RhPdPtCu (P4mm); r2SCAN; magnetic moment on the rhodium atom: 1.16 μB; magnetic moment on the palladium atom: 0.36 μB; magnetic moment on the platinum atom: 0.35 μB; magnetic moment on the copper atom: 0.07 μB
cubic InZnIrNi (F4̄3m, No. 216); r2SCAN; μ_0M_s: 0.058 T; spin polarisation P(EF): 0.0 %
sillenite Bi₁₂SiO₂₀; PBE0; formation enthalpy: -1.31 eV atom⁻¹
rhombohedral Sn₂EuP₂ (R3̄m, No. 166); r2SCAN+rVV10; electronic density of states at the Fermi level N(EF): 0.11 per eV per atom
cubic RuAl(110)/D0a Cu₃Al(001) junction; r2SCAN+rVV10; work of separation per unit area: 3.83 J/m²; d_min (film–substrate): 2.30 angstrom; ΔΦ (film relative to the substrate): 0.01 eV
CaBe2Ge2-type Pd₂SrSb₂; r2SCAN, with independent particles; extinction coefficient κ of the film at a wavelength of 365 nm: 1.77; 365 nm refractive index (RI) of the film: 2.39
amorphous Si81Ca19 oxynitride with 57% N; r2SCAN (remark: a learned potential made the glass); DC dielectric constant: 8.246
monoclinic ZrO₂, (N_O + Cl_O) complex; HSE06 (remark: shallow levels aren't counted); lowest stable net charge: -1 e
hexagonal Au₃Rh₂Y₃ (P6̄2m, No. 189); r2SCAN; calculated Eg: 0.00 eV
K2NbI4Br2 (C2/m); r2SCAN+rVV10; atomic volume: 36.3 Å³/atom
TmAgTe2 (P-421m), at 300 K; r2SCAN+rVV10; phonon frequency below which 50% of the heat is carried for a grain size of 100 nm: 32 cm^-1; phonon frequency below which 90% of the heat is carried for a grain size of 100 nm: 89 cm^-1
tetragonal Sn₄PdNi₃Sr₂ (P4̄m2, No. 115); r2SCAN; imaginary part of the interband dielectric function at 3 eV: 7.6; imaginary part of the interband dielectric function at 5 eV: 6.0
triclinic Zn₂Cu₄Si₂Se₅S₃ (P1, No. 1); TM; me*: 0.17 mₑ
tetragonal Ni₂PtCoSi₄ (I4mm, No. 107), (001) in-plane biaxial strain of -1.2%; r2SCAN; DOS within ~0.2 eV of EF: 0.293 states/eV per atom; E_strained − E_unstrained: 3.496 meV per atom; mean in-plane stress σ∥ (positive = tensile): -4.088 GPa
K5AlO4 (Pbca), temperature: 300; Boltzmann equation in r2SCAN; r²SCAN-calculated mean κph at 300 K: 0.88 W m-1 K-1; κ_lat along the lowest-conductivity axis (T = 300 K, BTE, r²SCAN): 0.83 W m-1 K-1; κL,max/κL,min at 300 K (r2SCAN, BTE): 1.12; mean relative phonon linewidth at 300 K (BTE, r2SCAN): 4.66 %; wave-like tunneling fraction of the lattice thermal conductivity at 300 K from the Boltzmann transport equation with r2SCAN: 51.13 %
monoclinic HgCu₂GeTe₃S (Cm, No. 8); HSE06 + SOC; intrinsic carrier conc. (T = 300 K): 1.4e+16 cm^-3; intrinsic carrier conc. (T = 600 K): 7.2e+17 cm^-3; intrinsic carrier conc. (T = 900 K): 3.9e+18 cm^-3
cubic GaP(110)/trigonal BaMg₂P₂(0001) heterojunction; r2SCAN+rVV10 with HSE06 band edges; valence band offset of the film with respect to the substrate: 0.335 eV; conduction band offset of the film with respect to the substrate: 0.791 eV
rhombohedral NdCsTe₂(101̄4) surface (R3̄m, No. 166), Te termination above CsNd, from the bulk band edges; HSE06 (remark: 4f levels left out); surface EA: 2.83 eV
orthorhombic HfEuS₃ (Pnma, No. 62); r2SCAN; electron effective mass mn* (density of states): 0.66 mₑ; 300 K effective density of conduction-band states NC: 1.3e+19 cm^-3; energy difference from the first conduction band to the next with the same spin: 0.04 eV; effective hole mass for density of states calculations: 37 mₑ; effective density of states at the valence band edge at 300 K: 5.6e+21 cm^-3; splitting between the top valence band and the next same-spin band: 0.00 eV
orthorhombic PtSi, point defect Cd_Si, sublattice concentration 1/16; r2SCAN; DOS within ~0.4 eV of EF: 0.221 states/eV per atom
rhombohedral Cu₁₅Pr₂Li₂(112̄3) surface (R3̄m, No. 166); r2SCAN; surface energy σ: 1.34 J/m²
monoclinic Ga₇InN₈ (Cm, No. 8), point defect N_In; DD-RSH-CAM; double donor level (2+/+) above Ev: 1.06 eV; double donor level (2+/+) below Ec: 2.01 eV; donor level (+/0) above Ev: 2.21 eV; donor level (+/0) below Ec: 0.86 eV
UGeMoO6 (P42nm); r2SCAN+U; atomic volume: 12.1 Å³/atom
monoclinic SnPu₂KCl₈ (P2/m, No. 10); r2SCAN+U; Sn 5s PDOS per atom integrated over occupied states: 1.9; tin 5s band centre (filled states only, Fermi level at zero): -7.11 eV; Sn 5p PDOS per atom integrated over occupied states: 1.1; tin 5p band centre (filled states only, Fermi level at zero): -6.10 eV; Cl 3p PDOS per atom integrated over occupied states: 5.4; chlorine 3p band centre (filled states only, Fermi level at zero): -5.12 eV
tetragonal RhV₇ (I4/mmm, No. 139), (001) in-plane biaxial strain of -1%; MACE-MPA-0 (machine-learned potential); atomic volume: 13.3 Å³/atom
tetragonal Ag₃Zr₂ (I4/mmm, No. 139); r2SCAN; min. optical phonon freq. at Γ (imag. as negative): 83.97 cm^-1
tetragonal YbHCl (P4/nmm, No. 129); r2SCAN; root mean square atomic displacement (Yb, ∥ c, 298 K): 0.109 angstrom; root mean square atomic displacement (Yb, ⊥ c, 298 K): 0.084 angstrom; root mean square atomic displacement (H, ∥ c, 298 K): 0.149 angstrom; root mean square atomic displacement (H, ⊥ c, 298 K): 0.145 angstrom; root mean square atomic displacement (Cl, ∥ c, 298 K): 0.109 angstrom; root mean square atomic displacement (Cl, ⊥ c, 298 K): 0.097 angstrom
monoclinic Ti₃Bi₄O₁₂, point defect Naᵢ; the study of a defect (r2SCAN, against HSE06's band edges, with one trapped carrier's self-interaction removed); mid-gap defect formation energy in the most favourable chemical-potential limit: 1.44 eV; interstitial incorporation energy of sodium from its elemental phase, with the Fermi level at the centre of the band gap: -0.41 eV
AgNO3 (R3c), holes; r2SCAN + SOC; maximum PF/τ at 300 K: 22 ×10¹⁰ W/(m K² s); maximum PF/τ at 600 K: 28 ×10¹⁰ W/(m K² s); maximum PF/τ at 900 K: 26 ×10¹⁰ W/(m K² s)
Y6RhTe2 (P-62m); r2SCAN+rVV10; magnetic moment: 0.10 Bohr magnetons per atom
Mg2ZnO3 (Cmc21), interstitial O, in the growth that favours it most; r2SCAN with HSE06 band edges (remark: further charges may be stable); defect formation energy ΔHD,q (q = +1, EF = EV): 1.87 eV; defect formation energy ΔHD,q (q = 0, EF = EV): 2.53 eV; defect formation energy ΔHD,q (q = -1, EF = EV): 5.91 eV; defect formation energy ΔHD,q (q = -2, EF = EV): 9.29 eV
trigonal SnZnF₆ (P3̄1c, No. 163); r2SCAN + SOC; magnitude of the valence-band spin splitting: 0.00 meV; spin-splitting coefficient αVB: 0.00 eV Å; spin-orbit-induced spin splitting in the conduction band: 0.00 meV; conduction-band spin-splitting coefficient α: 0.00 eV Å